Simulation summary

ZrSi₂ [Cmcm] by DFT (r2SCAN) → plasma frequency along the a axis 4.0 eV, ω_p (E ∥ b) 2.7 eV, c-axis plasma frequency 4.3 eV
NiB [Cmcm] by DFT (r2SCAN) → plasma frequency 5.1 eV, r.m.s. band velocity at the Fermi level 0.55 ×10⁶ m/s, logarithmic average phonon frequency ω_log 32 meV, Allen–Dynes root-mean-square phonon frequency ω_2 45 meV, Eliashberg function moment 2∫ω α²F(ω) dω 460 meV², phonon energy at which the cumulative electron-phonon coupling λ(ω) reaches half its total 29 meV
La₂IrPt₃Al₄ [P-4m2] by DFT (r2SCAN) → plasma frequency 3.9 eV, r.m.s. band velocity at the Fermi level 0.41 ×10⁶ m/s, sum of the spin-up and spin-down DOS at the Fermi energy 0.67 per eV per atom, total e–ph coupling constant 0.67, transport EPC parameter 0.70, phonon energy ħω where cumulative λ_tr(ω) reaches λ_tr/2 10 meV
Mg₂TiRh₅B₂ [P4/mbm] by DFT (r2SCAN) → plasma frequency 3.6 eV, r.m.s. band velocity at the Fermi level 0.55 ×10⁶ m/s, logarithmic average phonon frequency ω_log 22 meV, Allen–Dynes root-mean-square phonon frequency ω_2 31 meV, Eliashberg function moment 2∫ω α²F(ω) dω 150 meV², phonon energy at which the cumulative electron-phonon coupling λ(ω) reaches half its total 20 meV
Ru₂MnGe [Fm-3m] by DFT (PBEsol) → plasma energy of the carriers of each spin 2.5 eV, single-spin density of states at the Fermi energy 0.32 per eV per atom, λ_e-ph (spin-up and spin-down carriers, each) 0.46, transport electron-phonon coupling constant for each spin channel 0.44
YbAuBi [P6₃mc] by DFT (r2SCAN) → plasma frequency along the a axis 1.9 eV, c-axis plasma frequency 1.5 eV
RhIrAl₂ [Fm-3m] by PBEsol + spin-orbit coupling → plasma frequency 4.4 eV, r.m.s. band velocity at the Fermi level 0.51 ×10⁶ m/s, logarithmic average phonon frequency ω_log 18 meV, Allen–Dynes root-mean-square phonon frequency ω_2 26 meV, Eliashberg function moment 2∫ω α²F(ω) dω 120 meV², phonon energy at which the cumulative electron-phonon coupling λ(ω) reaches half its total 19 meV
ZrTiSbP [P6₃mc] by PBEsol + spin-orbit coupling → plasma frequency along the a axis 2.2 eV, c-axis plasma frequency 1.8 eV
AuSn [Pnma] by PBEsol + spin-orbit coupling → plasma frequency 7.0 eV, r.m.s. band velocity at the Fermi level 0.93 ×10⁶ m/s, logarithmic average phonon frequency ω_log 7.1 meV, Allen–Dynes root-mean-square phonon frequency ω_2 9.3 meV, Eliashberg function moment 2∫ω α²F(ω) dω 63 meV², phonon energy at which the cumulative electron-phonon coupling λ(ω) reaches half its total 7.0 meV
Zr₅Si₄ [P4₁2₁2] by DFT (r2SCAN) → plasma frequency 2.3 eV, r.m.s. band velocity at the Fermi level 0.26 ×10⁶ m/s, sum of the spin-up and spin-down DOS at the Fermi energy 0.53 per eV per atom, total e–ph coupling constant 0.36, transport EPC parameter 0.37, phonon energy ħω where cumulative λ_tr(ω) reaches λ_tr/2 20 meV
Co₃Ir [Pmm2] by DFT (PBEsol) → Drude plasma energy ħω_p in the majority-spin channel 3.6 eV, density of states at the Fermi energy in the majority spin channel 0.53 per eV per atom, electron-phonon coupling strength in the majority-spin channel 0.30, λ_tr (majority spin) 0.35, ω_p for minority-spin electrons 3.6 eV, Fermi-level DOS of minority-spin electrons 0.56 per eV per atom
LaMnSi₂ [Cmcm] by DFT (PBEsol) → plasma energy of the carriers of each spin 1.3 eV, single-spin density of states at the Fermi energy 0.44 per eV per atom, λ_e-ph (spin-up and spin-down carriers, each) 0.88, transport electron-phonon coupling constant for each spin channel 0.86
Mg₃RhAu₂In₃ [P-62m] by DFT (r2SCAN) → plasma frequency 5.1 eV, r.m.s. band velocity at the Fermi level 0.85 ×10⁶ m/s, logarithmic average phonon frequency ω_log 9.1 meV, Allen–Dynes root-mean-square phonon frequency ω_2 14 meV, Eliashberg function moment 2∫ω α²F(ω) dω 61 meV², phonon energy at which the cumulative electron-phonon coupling λ(ω) reaches half its total 8.4 meV
beta-WB by PBEsol + spin-orbit coupling → plasma frequency 7.2 eV, r.m.s. band velocity at the Fermi level 0.69 ×10⁶ m/s, logarithmic average phonon frequency ω_log 23 meV, Allen–Dynes root-mean-square phonon frequency ω_2 36 meV, Eliashberg function moment 2∫ω α²F(ω) dω 870 meV², phonon energy at which the cumulative electron-phonon coupling λ(ω) reaches half its total 19 meV
CaIn₅O₈ [F-43m] by DFT (r2SCAN) → plasma frequency 2.7 eV, r.m.s. band velocity at the Fermi level 0.64 ×10⁶ m/s, logarithmic average phonon frequency ω_log 21 meV, Allen–Dynes root-mean-square phonon frequency ω_2 25 meV, Eliashberg function moment 2∫ω α²F(ω) dω 600 meV², phonon energy at which the cumulative electron-phonon coupling λ(ω) reaches half its total 24 meV
NiRu₃Al₄ [Pmmm] by DFT (r2SCAN) → plasma frequency 5.4 eV, r.m.s. band velocity at the Fermi level 0.53 ×10⁶ m/s, sum of the spin-up and spin-down DOS at the Fermi energy 0.51 per eV per atom, total e–ph coupling constant 0.24, transport EPC parameter 0.25, phonon energy ħω where cumulative λ_tr(ω) reaches λ_tr/2 21 meV